We ran r2SCAN+D3(BJ) on HfS₂SeSnTe (space group No. 1) and found that its cell volume is 315.0 Å³, its number of formula units Z is 2 and its volume per atom is 26.25 Å³.

When CN₂Nb₂V (space group No. 139) is calculated with r2SCAN+D3(BJ)+SOC, the cell volume (12 atoms) is 123.4 Å³.

When Zn2TiO4 (space group P4322) is calculated with DFT-r2SCAN, the cell volume is 302.1 Å³ and the number of formula units Z is 4.

We ran DFT-r2SCAN on Pr2TcO5 (space group I4/m) and found that its cell volume is 466.9 Å³ and its number of atoms in the cell is 32.